Computed values

rhombohedral In₂O₃ / SevenNet-0+D3(BJ) (machine-learned potential) / cell volume V (hexagonal axes, 30 atoms): 391.5 Å³